{"formula": "hexagonal Ti4AlC2Sn", "sg": "P-6m2, #187", "xc": "PBEsol", "cell volume (8 atoms) [Å³]": 112.7, "volume per atom [Å³]": 14.09}
{"formula": "monoclinic GaAlSc4YN7", "sg": "Cm, #8", "xc": "SevenNet-0 (machine-learned potential)", "cell volume (28 atoms) [Å³]": 318.6}
{"formula": "cubic Ga4SnCdO8", "sg": "F-43m, #216", "xc": "MACE-MPA-0 (machine-learned potential)", "cell volume (Z = 4) [Å³]": 691.5}
{"formula": "orthorhombic In7BAs8", "sg": "Pmm2, #25", "xc": "GFN1-xTB (tight binding)", "cell volume [Å³]": 401.8, "number of formula units Z": 1}
{"formula": "hcp Cd", "xc": "r²SCAN", "cell volume [Å³]": 43.79, "number of atoms in the cell": 2}
{"formula": "trigonal Pb2SiC3", "sg": "P3m1, #156", "xc": "r²SCAN", "cell volume [Å³]": 96.51, "number of formula units Z": 1}
{"formula": "tetragonal SnFe2PbO6", "sg": "P4/mmm, #123", "xc": "PET-OMat-S (machine-learned potential)", "cell volume [Å³]": 119.5, "number of atoms in the cell": 10, "volume per atom [Å³]": 11.95}
{"formula": "monoclinic B7N2P2As3", "sg": "Cm, #8", "xc": "PBEsol", "cell volume (28 atoms) [Å³]": 296.5}